We ran r2SCAN on NbNi4Ru (F-43m) and found that its magnetic moment per atom is 0.36 μ_B/atom.

When Mn2P5O15 (P2/c) is calculated with r2SCAN+U, the magnetic moment per atom is 0.41 μ_B/atom.

When Br$_6$PoRu (P$\bar{3}$1c, No. 163) is calculated with r2SCAN+rVV10, the magnetic moment per atom is 0.00 μ_B/atom.

When Ca2RhAlO6 (C2/m) is calculated with HSE06, the magnetic moment per atom is 0.20 μ_B/atom.

When FeSc$_2$Ta (Imm2, No. 44) is calculated with r2SCAN, the magnetic moment per atom is 0.00 μ_B/atom.

We ran PBEsol+SOC on FeIr$_2$Mo (Pmmm, No. 47) (lattice fixed to that of CrFeIr$_2$) and found that its magnetic moment per atom is 0.60 μ_B/atom.

When BaMg$_2$N$_2$ (P$\bar{3}$m1, No. 164) is calculated with HSE06, the magnetic moment per atom is 0.00 μ_B/atom.

When Sr4CoFeN4 (C2/m) is calculated with r2SCAN (remark: the magnetic order is undecided), the magnetic moment per atom is 0.02 μ_B/atom.

When Li$_3$O$_4$W (P$\bar{1}$, No. 2) is calculated with r2SCAN, the magnetic moment per atom is 0.00 μ_B/atom.

When Co$_2$LaPt$_3$ (Cmmm, No. 65) is calculated with r2SCAN+rVV10, the magnetic moment per atom is 0.72 μ_B/atom.

When Mg14MnVO16 (Pmmm) is calculated with r2SCAN+U, the magnetic moment per atom is 0.00 μ_B/atom.

When Ir$_2$O$_{12}$S$_3$ (P2$_1$/c, No. 14) is calculated with HSE06, the magnetic moment per atom is 0.00 μ_B/atom.

We ran r2SCAN on Cr$_6$NiRh$_5$ (Immm, No. 71) and found that its magnetic moment per atom is 0.00 μ_B/atom.